Calculations on Al substituting for Zr (Al(Zr)) in cubic zirconium(IV) nitride (in equilibrium with the phases into which the crystal would decompose) with r2SCAN with HSE06 band edges yield a formation energy with the Fermi level at midgap of 2.41 eV.